First-principles data

r2SCAN gives Ta3WMo2 (P4/mmm) an E_above_hull of 5 meV/atom, a cohesive energy per atom of 7.35 eV atom⁻¹, a N(EF) of 0.65 per eV per atom, an unrenormalized Sommerfeld coefficient γ0 of 9.18 mJ/(mol K²), a crystallographic density Dx of 15.24 g/cm^3 and a DFT+SOC formation energy of -0.173 eV atom⁻¹.
PBEsol+DMFT gives MoCo2 (Cmcm) (at 10 GPa) a Sommerfeld coefficient of 9.711 mJ/(mol K²).
r2SCAN, harmonic, at constant volume gives tetragonal Li₃RhAl₄ (I4/mmm, tetragonal) a harmonic heat capacity CV at 298 K (r2SCAN) of 166.4 J/(mol K).
PBEsol+DMFT predicts that trigonal RuCoNiAl₃ (P3m1, trigonal) has a Sommerfeld coefficient of 9.288 mJ/(mol K²).
r2SCAN+U+rVV10 predicts that triclinic K₂TlMnI₆ (P1, triclinic) has an E_above_hull of 70 meV/atom, a N(EF) of 0.17 per eV per atom, an unrenormalized Sommerfeld coefficient γ0 of 4.1 mJ/(mol K²), a crystallographic density Dx of 4.58 g/cm^3 and a DFT+SOC formation energy of -0.995 eV atom⁻¹.
PBEsol+DMFT gives tetragonal Co₂NiAl (P4/mmm, tetragonal) a Sommerfeld coefficient of 54.92 mJ/(mol K²).
r2SCAN predicts that EuZnSn (Pnma) has an E_above_hull of 8 meV/atom, a cohesive energy per atom of 2.92 eV atom⁻¹, a N(EF) of 0.30 per eV per atom, an unrenormalized Sommerfeld coefficient γ0 of 2.13 mJ/(mol K²), a crystallographic density Dx of 7.49 g/cm^3 and a DFT+SOC formation energy of -0.623 eV atom⁻¹.
r2SCAN gives orthorhombic Cs₂BeF₄ (caesium tetrafluoroberyllate) (Pnma, orthorhombic) a constant-volume heat capacity at 50 K of 63.0 J/(mol K), a constant-volume heat capacity at 100 K of 97.3 J/(mol K), a constant-volume heat capacity at 200 K of 128.8 J/(mol K), a constant-volume heat capacity at 298 K of 144.9 J/(mol K), a constant-volume heat capacity at 600 K of 164.5 J/(mol K) and a constant-volume heat capacity at 1000 K of 170.8 J/(mol K).
r2SCAN gives monoclinic La₂Mo₃O₁₂ (lanthanum(III) molybdate) (C2/c, monoclinic) a constant-volume heat capacity at 50 K of 73 J/(mol K), a constant-volume heat capacity at 100 K of 163 J/(mol K), a constant-volume heat capacity at 200 K of 265 J/(mol K), a constant-volume heat capacity at 298 K of 320 J/(mol K), a constant-volume heat capacity at 600 K of 388 J/(mol K) and a constant-volume heat capacity at 1000 K of 410 J/(mol K). Experimentally, it has a heat capacity of 86 cal/(mol K) (single crystal, 273 to 307 K, constant value given for the temperature range).
r2SCAN gives tetragonal CaHf₂Ir₃ (P4/mmm, tetragonal) an E_above_hull of 0.0 meV/atom, a cohesive energy per atom of 6.90 eV atom⁻¹, a N(EF) of 0.42 per eV per atom, an unrenormalized Sommerfeld coefficient γ0 of 6.00 mJ/(mol K²), a crystallographic density Dx of 14.64 g/cm^3 and a DFT+SOC formation energy of -0.860 eV atom⁻¹.
r2SCAN predicts that tetragonal CoFeRhS₄ (P4₁22, tetragonal) has an E_above_hull of 30 meV/atom, a cohesive energy per atom of 4.36 eV atom⁻¹, a N(EF) of 0.11 per eV per atom, an unrenormalized Sommerfeld coefficient γ0 of 1.82 mJ/(mol K²) and a crystallographic density Dx of 4.83 g/cm^3.
r2SCAN+U gives trigonal RbCr(SO₄)₂ (P-3, trigonal) a constant-volume heat capacity at 50 K of 42 J/(mol K), a constant-volume heat capacity at 100 K of 90 J/(mol K), a constant-volume heat capacity at 200 K of 154 J/(mol K), a constant-volume heat capacity at 298 K of 194 J/(mol K), a constant-volume heat capacity at 600 K of 257 J/(mol K) and a constant-volume heat capacity at 1000 K of 281 J/(mol K).
PBEsol+DMFT predicts that monoclinic FeV₂S₆ (C2/m, monoclinic) has a Sommerfeld coefficient of 11.547 mJ/(mol K²).
r2SCAN predicts that HfNH (F-43m) has a vibrational entropy at 50 K of 3.9 J/(mol K), a vibrational entropy at 100 K of 13.8 J/(mol K), a vibrational entropy at 200 K of 31.5 J/(mol K), a vibrational entropy at 298 K of 46.5 J/(mol K), a vibrational entropy at 600 K of 82.2 J/(mol K) and a vibrational entropy at 1000 K of 115.2 J/(mol K).
PBEsol+DMFT gives CaCuO2 (P4/mmm) a Sommerfeld coefficient of 3.872 mJ/(mol K²).
r2SCAN gives orthorhombic La₂Mg₂Ag₉In (C222, orthorhombic) an E_above_hull of 5 meV/atom, a cohesive energy per atom of 3.09 eV atom⁻¹, a N(EF) of 0.49 per eV per atom, an unrenormalized Sommerfeld coefficient γ0 of 16.1 mJ/(mol K²) and a crystallographic density Dx of 8.10 g/cm^3.
r2SCAN gives Ti3Co5B2 (P4/mbm) an E_above_hull of 15 meV/atom, a N(EF) of 0.37 per eV per atom, an unrenormalized Sommerfeld coefficient γ0 of 8.8 mJ/(mol K²) and a crystallographic density Dx of 7.06 g/cm^3.
r2SCAN gives zinc-blende BePo (F-43m) a constant-volume heat capacity at 50 K of 16.8 J/(mol K), a constant-volume heat capacity at 100 K of 24.8 J/(mol K), a constant-volume heat capacity at 200 K of 36.6 J/(mol K), a constant-volume heat capacity at 298 K of 42.6 J/(mol K), a constant-volume heat capacity at 600 K of 47.8 J/(mol K) and a constant-volume heat capacity at 1000 K of 49.2 J/(mol K).
r2SCAN predicts that monoclinic Ni₈Zn₂In (C2/m, monoclinic) has an E_above_hull of 60 meV/atom, a cohesive energy per atom of 3.94 eV atom⁻¹, a N(EF) of 0.76 per eV per atom, an unrenormalized Sommerfeld coefficient γ0 of 19.7 mJ/(mol K²) and a crystallographic density Dx of 9.26 g/cm^3.
r2SCAN predicts that rhombohedral Na₆ZnF₁₂ (R-3, rhombohedral) has an E_above_hull of 29 meV/atom, a cohesive energy per atom of 3.24 eV atom⁻¹, a N(EF) of 0.26 per eV per atom, an unrenormalized Sommerfeld coefficient γ0 of 11.8 mJ/(mol K²) and a crystallographic density Dx of 2.87 g/cm^3.
r2SCAN gives tetragonal FeNi₂Rh₉ (P4/mmm, tetragonal) an E_above_hull of 29 meV/atom, a cohesive energy per atom of 5.26 eV atom⁻¹, a N(EF) of 0.94 per eV per atom, an unrenormalized Sommerfeld coefficient γ0 of 26.5 mJ/(mol K²) and a crystallographic density Dx of 11.47 g/cm^3.
r2SCAN gives tetragonal HfZrMoPd (P4mm, tetragonal) an E_above_hull of 1 meV/atom, a cohesive energy per atom of 5.88 eV atom⁻¹, a N(EF) of 0.63 per eV per atom, an unrenormalized Sommerfeld coefficient γ0 of 5.92 mJ/(mol K²), a crystallographic density Dx of 10.71 g/cm^3 and a DFT+SOC formation energy of -0.430 eV atom⁻¹.
r2SCAN predicts that SrAgIn (Imm2) has an E_above_hull of 0.0 meV/atom, a cohesive energy per atom of 2.81 eV atom⁻¹, a N(EF) of 0.50 per eV per atom, an unrenormalized Sommerfeld coefficient γ0 of 3.54 mJ/(mol K²) and a crystallographic density Dx of 6.23 g/cm^3.
r2SCAN gives triclinic TlPTeO₅ (P-1, triclinic) a vibrational entropy at 50 K of 34.4 J/(mol K), a vibrational entropy at 100 K of 76.0 J/(mol K), a vibrational entropy at 200 K of 143.2 J/(mol K), a vibrational entropy at 298 K of 195.2 J/(mol K), a vibrational entropy at 600 K of 309.6 J/(mol K) and a vibrational entropy at 1000 K of 404.8 J/(mol K).
r2SCAN+rVV10 predicts that monoclinic C₁₂H₈FeN₁₀ (C2/m, monoclinic) has a constant-volume heat capacity at 50 K of 71 J/(mol K), a constant-volume heat capacity at 100 K of 140 J/(mol K), a constant-volume heat capacity at 200 K of 251 J/(mol K), a constant-volume heat capacity at 298 K of 338 J/(mol K), a constant-volume heat capacity at 600 K of 521 J/(mol K) and a constant-volume heat capacity at 1000 K of 629 J/(mol K).
r2SCAN predicts that hexagonal V₄C₂SbS (P-6m2, hexagonal) has an E_above_hull of 126 meV/atom, a cohesive energy per atom of 5.54 eV atom⁻¹, a N(EF) of 0.61 per eV per atom, an unrenormalized Sommerfeld coefficient γ0 of 11.44 mJ/(mol K²), a crystallographic density Dx of 6.37 g/cm^3 and a DFT+SOC formation energy of -0.610 eV atom⁻¹.
r2SCAN gives a-Ti₀.₆₄Ni₀.₃₆ (remark: a learned potential made the glass) a vibrational entropy at room temperature of 3.73 k_B per atom and an energy of zero-point motion of 34.5 meV/atom.
r2SCAN predicts that monoclinic Y₄PdPt₅ (C2/m, monoclinic) has an E_above_hull of 6 meV/atom, a cohesive energy per atom of 6.13 eV atom⁻¹, a N(EF) of 0.50 per eV per atom, an unrenormalized Sommerfeld coefficient γ0 of 11.7 mJ/(mol K²), a crystallographic density Dx of 11.69 g/cm^3 and a DFT+SOC formation energy of -1.196 eV atom⁻¹.
PBEsol+DMFT gives trigonal Rh₂Al₂Sn (P-3m1, trigonal) a Sommerfeld coefficient of 5.175 mJ/(mol K²).
r2SCAN predicts that orthorhombic La₃Ag₂Ga₃ (Cmcm, orthorhombic) has an E_above_hull of 37 meV/atom, a cohesive energy per atom of 3.82 eV atom⁻¹, a N(EF) of 0.69 per eV per atom, an unrenormalized Sommerfeld coefficient γ0 of 13.04 mJ/(mol K²) and a crystallographic density Dx of 7.02 g/cm^3.
r2SCAN+rVV10 gives orthorhombic Ba(OH)₂·H₂O (Pmc2₁, orthorhombic) a vibrational entropy at 50 K of 13.6 J/(mol K), a vibrational entropy at 100 K of 41.6 J/(mol K), a vibrational entropy at 200 K of 93.6 J/(mol K), a vibrational entropy at 298 K of 135.2 J/(mol K), a vibrational entropy at 600 K of 226.4 J/(mol K) and a vibrational entropy at 1000 K of 304.8 J/(mol K).
r2SCAN gives V8Mn (I4/mmm) an E_above_hull of 14 meV/atom, a cohesive energy per atom of 4.55 eV atom⁻¹, a N(EF) of 1.34 per eV per atom, an unrenormalized Sommerfeld coefficient γ0 of 28.44 mJ/(mol K²) and a crystallographic density Dx of 6.60 g/cm^3.